Calculated properties

## Zr6OsCl15 (space group Im-3m)
r2SCAN+rVV10 results
nearest neighbours (Zr–Os): 2.54 Å
nearest neighbours (Zr–Cl): 2.57 Å

## SrIrAlSi2 (space group I-4m2)
r²SCAN results
nearest neighbours (Al–Si): 2.48 Å
nearest neighbours (Ir–Si): 2.48 Å
nearest neighbours (Sr–Si): 3.16 Å

## K2SrFeO4 (space group I-4)
r2SCAN+U results
nearest neighbours (Fe–O): 1.80 Å
nearest neighbours (Sr–O): 2.40 Å
nearest neighbours (K–O): 2.63 Å

## La4CoZn (space group P-1)
r²SCAN results
nearest neighbours (La–Co): 2.71 Å
nearest neighbours (La–Zn): 3.09 Å

## Zr2AuGa2 (space group C2/m)
r²SCAN results
nearest neighbours (Ga–Ga): 2.46 Å
nearest neighbours (Au–Ga): 2.51 Å
nearest neighbours (Zr–Ga): 2.81 Å

## ordered ScTe0.5S0.5 (space group P63/mmc)
r²SCAN results
nearest neighbours (Sc–S): 2.59 Å
nearest neighbours (Sc–Te): 2.96 Å

## Ti10Sn6Sb (space group P-31m)
r²SCAN results
nearest neighbours (Ti–Sb): 2.67 Å
nearest neighbours (Ti–Ti): 2.79 Å
nearest neighbours (Ti–Sn): 2.82 Å

## Cu4CrSe4 (space group I-42m)
r²SCAN results
nearest neighbours (Cu–Se): 2.40 Å
nearest neighbours (Cr–Se): 2.42 Å

## Sc3Rh3Ge2As (space group P-62m)
r²SCAN results
nearest neighbours (Rh–As): 2.53 Å
nearest neighbours (Rh–Ge): 2.55 Å
nearest neighbours (Sc–As): 2.78 Å

## CaNiZn (space group Imma)
r²SCAN results
nearest neighbours (Ni–Zn): 2.61 Å
nearest neighbours (Ca–Ni): 2.96 Å

## CsAgCaBr4 (space group P21/m)
r2SCAN+rVV10 results
nearest neighbours (Ag–Br): 2.62 Å
nearest neighbours (Ca–Br): 2.83 Å
nearest neighbours (Cs–Br): 3.42 Å

## Na2La2PaSe6 (space group C2/m)
r2SCAN+rVV10 results
nearest neighbours (Pa–Se): 2.85 Å
nearest neighbours (La–Se): 3.00 Å
nearest neighbours (Na–Se): 3.02 Å

## MgHgTe2 (space group R3m)
r2SCAN+rVV10 results
nearest neighbours (Mg–Te): 2.78 Å
nearest neighbours (Hg–Te): 2.82 Å

## LiCaGaP2 (space group C2/m)
r²SCAN results
nearest neighbours (Ga–P): 2.40 Å
nearest neighbours (Li–P): 2.48 Å
nearest neighbours (Ca–P): 2.86 Å

## SrMg2Ga (space group Cmcm)
r²SCAN results
nearest neighbours (Mg–Ga): 2.85 Å
nearest neighbours (Sr–Ga): 3.29 Å

## Li2TaNbSe4 (space group P-6m2)
r²SCAN results
nearest neighbours (Nb–Se): 2.62 Å
nearest neighbours (Ta–Se): 2.62 Å
nearest neighbours (Li–Se): 2.67 Å

## Sr(NH3)2Cl2 (space group C2/m)
r2SCAN+rVV10 results
nearest neighbours (N–H): 1.02 Å
nearest neighbours (H–Cl): 2.44 Å
nearest neighbours (Sr–N): 2.64 Å

## NiSnF6 (space group C2/m)
r2SCAN+U results
nearest neighbours (Sn–F): 1.97 Å
nearest neighbours (Ni–F): 1.99 Å

## SrLa2In6 (space group P6/mmm)
r²SCAN results
nearest neighbours (In–In): 2.85 Å
nearest neighbours (La–In): 3.50 Å
nearest neighbours (Sr–In): 3.52 Å

## AuGa8 (space group I4/mmm)
r²SCAN results
nearest neighbours (Ga–Ga): 2.83 Å
nearest neighbours (Au–Ga): 2.86 Å

## KNbV2O8 (space group Pnma)
r²SCAN results
nearest neighbours (V–O): 1.60 Å
nearest neighbours (Nb–O): 1.95 Å
nearest neighbours (K–O): 2.66 Å

## Rb2MgVF6 (space group Fm-3m)
r2SCAN+U results
nearest neighbours (Mg–F): 2.01 Å
nearest neighbours (V–F): 2.11 Å
nearest neighbours (Rb–F): 2.91 Å

## ordered Mg0.5Zn0.5Cu2In (space group P4/mmm)
r²SCAN results
nearest neighbours (Cu–In): 2.65 Å
nearest neighbours (Cu–Zn): 2.65 Å
nearest neighbours (Mg–Cu): 2.74 Å

## LiAuSe (space group Fddd)
r²SCAN results
nearest neighbours (Au–Se): 2.43 Å
nearest neighbours (Li–Se): 2.63 Å

## AlTaS4 (space group P2/m)
r2SCAN+rVV10 results
nearest neighbours (Al–S): 2.38 Å
nearest neighbours (Ta–S): 2.44 Å

## Bi2CuS3 (space group P-1)
r2SCAN+rVV10 results
nearest neighbours (Cu–S): 2.20 Å
nearest neighbours (Bi–S): 2.64 Å

## Cs2NbBrCl6 (space group P-1)
r2SCAN+rVV10 results
nearest neighbours (Nb–Cl): 2.33 Å
nearest neighbours (Cs–Cl): 3.53 Å
nearest neighbours (Cs–Br): 3.61 Å

## Ca2AlSi2 (space group P4/mbm)
r²SCAN results
nearest neighbours (Si–Si): 2.38 Å
nearest neighbours (Al–Si): 2.72 Å
nearest neighbours (Ca–Si): 3.01 Å

## La5CeP6 (space group C2/m)
r2SCAN+rVV10 results
nearest neighbours (Ce–P): 2.97 Å
nearest neighbours (La–P): 3.01 Å

## HfZrAs2 (space group P63mc)
r²SCAN results
nearest neighbours (Hf–As): 2.65 Å
nearest neighbours (Zr–As): 2.68 Å

## VAgSb (space group P4/nmm)
r²SCAN results
nearest neighbours (V–V): 2.61 Å
nearest neighbours (V–Sb): 2.81 Å
nearest neighbours (Ag–Sb): 2.82 Å

## SrZnF6 (space group P-1)
r²SCAN results
nearest neighbours (Zn–F): 1.92 Å
nearest neighbours (F–F): 1.96 Å
nearest neighbours (Sr–F): 2.51 Å